DFT results

[PBEsol] CaIrRuSn2 (I-4m2): unit cell volume (10 atoms) = 214.0 Å³, volume per atom = 21.40 Å³
[HSE06] PbMnRb₂S₄ (I4̄2m) (remark: not the ground state): volume of the conventional unit cell (Z = 2) = 450.1 Å³, volume per atom = 28.13 Å³
[r²SCAN] PtCdGe (Pnma): cell volume V (Z = 4) = 215.0 Å³, volume per atom = 17.92 Å³
[r²SCAN0] half-Heusler IrZrAs: cell volume V = 225.1 Å³, number of atoms in the cell = 12
[r²SCAN] InAuTi₆ (Pm3̄): cell volume = 137.4 Å³, number of atoms in the cell = 8
[PBE+U] orthorhombic CoErO₃: volume of the unit cell = 205.8 Å³, number of atoms in the cell = 20, volume per atom = 10.29 Å³
[MACE-MPA-0 (machine-learned potential)] ScY₄LaO₉ (Cm): volume of the conventional unit cell (30 atoms) = 423.3 Å³
[r²SCAN+rVV10] Mo₅Si₆O₂₇ (P1̄): unit cell volume = 1121 Å³, number of formula units Z = 2